First-principles data

B1 yttrium monosulfide was studied in PET-OMAD-S (machine-learned potential), where its aggregate compressional wave velocity V_P equals 5.518 km s⁻¹, its polycrystalline transverse sound velocity equals 2.870 km s⁻¹ and its elastic Debye temperature θ_D equals 350.5 K. Experiment gives it a longitudinal speed of sound of 5794 m/s (NaCl type, polycrystal), a transverse speed of sound of 3181 m/s (NaCl type, polycrystal) and a Debye temperature of 387 K (NaCl structure, from elastic constants, from measured elastic constants).
cubic potassium telluride (K2Te) (No. 225) ((001)-plane biaxial strain: +2%) was studied in DFT (PBEsol), where its aggregate compressional wave velocity V_P equals 2.950 km s⁻¹, its polycrystalline transverse sound velocity equals 1.644 km s⁻¹ and its elastic Debye temperature θ_D equals 153.2 K.
orthorhombic Li2O2Pd (No. 71) (uniaxially strained by -2.25% along [010]) was studied in DFT (PBEsol), where its aggregate compressional wave velocity V_P equals 5.818 km s⁻¹, its polycrystalline transverse sound velocity equals 3.070 km s⁻¹ and its elastic Debye temperature θ_D equals 472.2 K.
cubic ordered Sn0.125Si0.875 (No. 215) was studied in DFT (PBEsol), where its aggregate compressional wave velocity V_P equals 7.109 km s⁻¹, its polycrystalline transverse sound velocity equals 4.142 km s⁻¹ and its elastic Debye temperature θ_D equals 491.2 K.
Within DFT (PBEsol), zinc-blende AlAs (F-43m) (-3% uniaxial strain along [110]) is found to have an aggregate compressional wave velocity V_P of 5.875 km s⁻¹, a polycrystalline transverse sound velocity of 3.243 km s⁻¹ and an elastic Debye temperature θ_D of 380.9 K. Experimentally, unstrained AlAs (F-43m) has a longitudinal speed of sound of 5.7 km/s (approximate, derived from GaAs/AlAs superlattice line frequencies with elastic model, along growth axis, Raman folded acoustic phonons). Experimentally, unstrained AlAs (sphalerite, F-43m) has a Debye temperature of 400 K.
Within DFT (PBEsol), half-Heusler GeHfPt (No. 216) (uniaxially strained by +0.8% along [001]) is found to have an aggregate compressional wave velocity V_P of 4.395 km s⁻¹, a polycrystalline transverse sound velocity of 2.248 km s⁻¹ and an elastic Debye temperature θ_D of 280.6 K.